Simulation summary

At the r2SCAN+rVV10 level, Ba2HgSbO6 (Fm-3m) shows a volume of the unit cell (40 atoms) of 588.8 Å³ and a volume per atom of 14.72 Å³.
At the DFT-HSE06 level, spinel sodium tungstate shows a unit cell volume (56 atoms) of 765.5 Å³.
At the DFT (LDA) level, AgCuBi (I4mm) shows a unit-cell volume (6 atoms) of 113.0 Å³ and a volume per atom of 18.83 Å³.
According to DFT-PBE, Cd2AsCl (P3m1) has a cell volume V of 123.7 Å³, a number of formula units Z of 1 and a volume per atom of 30.94 Å³.
According to DFT-PBEsol, HfPtSi (P-62m) has a unit cell volume of 142.4 Å³, a number of atoms in the cell of 9 and a volume per atom of 15.83 Å³.
According to DFT-r2SCAN, Li2MnH5 (Pmn21) has a cell volume V of 217.6 Å³ and a number of atoms in the cell of 32.
At the DFT-r2SCAN level, Ca3BN3 (P4/mmm) shows a conventional cell volume (Z = 1) of 101.9 Å³.
At the DFT-r2SCAN level, Ca3Au2Cd3 (P-62m) shows a volume of the conventional unit cell of 201.3 Å³ and a number of formula units Z of 1.
According to r2SCAN+D3(BJ), Ta6MoW3 (Amm2) has a unit cell volume (20 atoms) of 335.7 Å³ and a volume per atom of 16.79 Å³.
According to DFT-r2SCAN, LaEu2B2N4 (Immm) has a conventional cell volume (18 atoms) of 246.2 Å³.
According to DFT-r2SCAN, InNi7O12 (Im-3) has a conventional cell volume of 362.4 Å³ and a number of formula units Z of 2.
At the r2SCAN+rVV10 level, zirconium dichloride (ZrCl2) (P-1) shows a unit cell volume of 425.5 Å³ and a number of formula units Z of 6.
According to DFT-PBE, bcc iron has a unit cell volume (2 atoms) of 22.75 Å³ and a volume per atom of 11.37 Å³.
At the DFT-HSE06 level, lanthanum stannate pyrochlore shows a unit-cell volume (88 atoms) of 1225 Å³.
According to r2SCANh, SrCu2O2 (I41/amd) has a unit cell volume of 291.0 Å³ and a number of atoms in the cell of 20.
According to DFT-r2SCAN, V11FeB8 (P2/m) has a cell volume (Z = 1) of 193.6 Å³.
According to WC, ScAlN2 (P-4m2) has a cell volume V of 49.49 Å³ and a number of formula units Z of 1.
According to DFT-r2SCAN, HgZnSe2 (P3m1) has a conventional cell volume of 104.1 Å³ and a number of atoms in the cell of 4.
According to DFT-r2SCAN, Al(SO4)(OH) (C2/c) has a unit cell volume of 307.2 Å³ and a number of atoms in the cell of 32.
According to r2SCAN+rVV10, YGeTe3 (C2/m) has a cell volume V (Z = 4) of 633.4 Å³.
At the DFT-r2SCAN level, Pd3Au8In (P3m1) shows a volume of the unit cell of 204.8 Å³ and a number of atoms in the cell of 12.
At the DFT-PBE level, Hg2SeTe (R-3m) shows a volume of the conventional unit cell (hexagonal axes) of 323.7 Å³, a number of formula units Z of 3 and a volume per atom of 26.97 Å³.
At the PET-OMat (a learned potential that was trained on PBE), at its own relaxed structure and not DFT's level, Ni3S4 (Fd-3m) shows a unit cell volume of 838.3 Å³ and a number of atoms in the cell of 56.
At the PET-MAD-S 1.6 (machine-learned potential) level, cubic potassium aluminate shows a volume of the conventional unit cell of 508.3 Å³, a number of formula units Z of 8 and a volume per atom of 15.89 Å³.
At the vdW-DF2 level, cubic nickel diselenide shows a unit cell volume of 244.7 Å³, a number of atoms in the cell of 12 and a volume per atom of 20.39 Å³.
According to DFT-r2SCAN, Sc3InGaN5 (Imm2) has a unit cell volume (20 atoms) of 225.3 Å³ and a volume per atom of 11.27 Å³.
According to DFT-r2SCAN, TiVMn2Ga (I4mm) has a volume of the conventional unit cell (10 atoms) of 145.3 Å³.
At the PET-MAD-S 1.6 (machine-learned potential) level, La3YO6 (Cm) shows a cell volume V of 312.8 Å³, a number of formula units Z of 2 and a volume per atom of 15.64 Å³.
According to DFT-r2SCAN, Pr2O2S (P-3m1) has a cell volume V (5 atoms) of 96.20 Å³.
At the PET-OMat-S (machine-learned potential) level, half-Heusler VFeSb shows a unit-cell volume (12 atoms) of 193.9 Å³ and a volume per atom of 16.15 Å³.
At the PBE+D3(BJ) level, TaSnTe4 (P2/m) shows a unit cell volume (Z = 1) of 175.4 Å³ and a volume per atom of 29.24 Å³.
At the SevenNet-0 (machine-learned potential) level, BaSrHfSnO6 (P4/nmm) shows a cell volume V of 288.2 Å³ and a number of atoms in the cell of 20.